DFT results

Calculations on cadmium replacing bismuth (site 2 of 2) in a sheet of ScBi2SbTe6 (site fraction 1/4) with DFT-PBEsol yield a cell length a of 4.114 Å, a unit-cell edge length b of 7.429 Å, a vertical height h between the lowest and highest atoms of 7.483 Å, a mean dopant–neighbour distance over the 6 closest atoms of 3.066 Å and an areal strain based on area per atom of -2.854 %.

Calculations on Sc2WO6 (Pnma) with DFT-r2SCAN yield a D_calc of 5.75 g cm⁻³, a decomposition energy (negative if stable) of 46 meV per atom and an atomization energy per atom of 6.84 eV atom⁻¹.

With Boltzmann equation in PET-OMat, on a structure that the potential relaxed and DFT didn't, we obtain for SmThN2Br (P3m1, No. 156) (temperature: 300) an orientationally averaged κph at T = 300 K from the BTE with MLIP force constants of 7.00 W/(m K), a largest principal value of the lattice thermal conductivity tensor at 300 K (machine learning interatomic potential, phonon BTE) of 9.66 W/(m K), a smallest eigenvalue of κ_lat (ML potential, phonon BTE, T = 300 K) of 1.66 W/(m K), a lattice thermal conductivity anisotropy ratio κ_max/κ_min at 300 K (BTE, machine-learned potential) of 5.80, an isotopically pure mean κL at 300 K (MLIP, BTE) of 7.16 W/(m K) and a mode-averaged relative phonon linewidth ⟨Γ/ω⟩ (MLFF + BTE, 300 K) of 1.5 %.

Calculations on NiCoO(PO4) (C2/c) with r2SCAN+rVV10 yield a heat of formation of -1.8 eV atom⁻¹.

Calculations on WB (P-6m2) with DFT-PBEsol yield a single-crystal elastic constant C13 of 233.2 GPa, a single-crystal elastic constant C33 of 507.0 GPa, a single-crystal elastic constant C44 of 92.42 GPa, a polycrystalline Poisson's ratio ν (Hill average) of 0.372, a longitudinal acoustic velocity (polycrystalline average) of 5.425 km/s and a polycrystalline shear wave velocity of 2.452 km/s.

With isotropic Eliashberg theory in PBEsol, we obtain for Cs2AgGeBr4Cl2 (I4/mmm) a superconducting transition temperature from isotropic Eliashberg theory of 2.3 K.

Calculations on a sheet of TiSn2S6 (C2/m) (1 layer) with PBE+D3(BJ) yield a cleavage energy of 0.4 J/m^2.

Calculations on Ca2Ge3O8 (C2/m, No. 12) with DFT-HSE06 yield a magnetic moment of 0.0 Bohr magnetons per atom.